Simulation summary

According to r²SCAN, Cs2AcLaSeS3 [Pm] has a unit-cell volume (Z = 1) of 280.0 Å³.

At the OFR2 level, C14 CaMg2 shows a unit-cell volume (Z = 4) of 329.2 Å³.

At the MACE-MPA-0 (machine-learned potential) level, IrCoNiSi6 [No. 44] shows a unit-cell volume (18 atoms) of 251.2 Å³.

According to r²SCAN, tantalum pentoxide (Ta2O5) [No. 141] has a unit-cell volume (Z = 4) of 386.4 Å³ and a volume per atom of 13.80 Å³.

At the GGA-PBE level, spinel CdAl2S4 [Fd-3m] shows a unit-cell volume of 1115 Å³ and a number of formula units Z of 8.

According to MACE-MPA-0 (machine-learned potential), In4Al2NSb5 [No. 156] has a unit-cell volume (12 atoms) of 367.2 Å³ and a volume per atom of 30.60 Å³.

At the r²SCAN level, NiVO2 [P21/m] shows a unit-cell volume (8 atoms) of 86.80 Å³ and a volume per atom of 10.85 Å³.

At the GGA-PBEsol level, BiPTe2S4 [No. 1] shows a unit-cell volume (8 atoms) of 218.4 Å³.

At the GGA-PBE level, ScCuOSe [Pmm2] shows a unit-cell volume (Z = 1) of 65.44 Å³.

At the r²SCAN level, CuAu-ordered InGaSb2 shows a unit-cell volume of 128.0 Å³ and a number of formula units Z of 1.

At the r²SCAN level, Na3Al3Sb4 [No. 220] shows a unit-cell volume (40 atoms) of 1019 Å³ and a volume per atom of 25.47 Å³.

At the GGA-PBEsol level, Zr2VCN [No. 5] shows a unit-cell volume of 258.2 Å³ and a number of formula units Z of 4.

At the r²SCAN level, NpTeO6 [No. 148] shows a unit-cell volume (hexagonal axes) of 336.2 Å³ and a number of formula units Z of 3.

At the PBE+U level, Ba2NiNbO6 [Fm-3m] shows a unit-cell volume (Z = 4) of 549.2 Å³ and a volume per atom of 13.73 Å³.

According to MS-PBEl, LaAgSb [No. 109] has a unit-cell volume (12 atoms) of 327.3 Å³.

At the GGA-PBEsol level, antifluorite magnesium plumbide shows a unit-cell volume of 319.3 Å³ and a number of formula units Z of 4.

According to r²SCANh, Sr4Mg3Zn5N8 [No. 156] has a unit-cell volume (20 atoms) of 272.8 Å³.

At the PET-MAD-S 1.6 (machine-learned potential) level, BaSr3AsSbBr2 [No. 6] shows a unit-cell volume of 291.9 Å³ and a number of atoms in the cell of 8.

According to PET-OMAD-S (machine-learned potential), GaAlO3 [R3c] has a unit-cell volume (hexagonal axes) of 273.4 Å³ and a number of formula units Z of 6.

According to MACE-MPA-0 (machine-learned potential), Ti2ScAlO6 [No. 123] has a unit-cell volume (Z = 1) of 110.1 Å³ and a volume per atom of 11.01 Å³.

At the r²SCAN+rVV10 level, Cs3PbNp3S8 [R-3m] shows a unit-cell volume (hexagonal axes) of 1416 Å³ and a number of atoms in the cell of 45.

According to r²SCAN, zinc blende aluminum phosphide has a unit-cell volume (Z = 4) of 163.9 Å³.

According to r²SCAN+rVV10, SnGe2O6 [No. 136] has a unit-cell volume (18 atoms) of 182.3 Å³.

At the r²SCAN level, In5NAs3Sb [No. 160] shows a unit-cell volume (hexagonal axes, 30 atoms) of 809.2 Å³ and a volume per atom of 26.97 Å³.